First-principles data

Formula, Theory, Remark, Result
monoclinic HfZrO4(10-2) [ferroelectric hafnia (210)]/hexagonal ZnO(11-20), r2SCAN+rVV10, -, work of separation 1.55 J/m²; shortest distance across 1.97 Å; interface dipole 0.336 eV
tetragonal YSi2(103)/monoclinic Te2O5(100), r2SCAN+rVV10, this method failed a lab check: work of separation, work of separation 3.00 J/m²